First-principles data

crystal & symmetry & case & functional & Drude plasma energy ħω_p [eV] \\
\hline
L10 PtZn & - & - & r²SCAN+rVV10, from the optical spectrum & 7.65 \\
rhombohedral ZnAl & R-3m & - & r²SCAN, from the optical spectrum & 8.76 \\
Ga4Al6Sn & I4/mmm & - & r²SCAN, from the optical spectrum & 9.76 \\
orthorhombic KBaAg & Cmcm & wavelength: 530, thickness: 10 & PBE, from the optical spectrum & 2.19 \\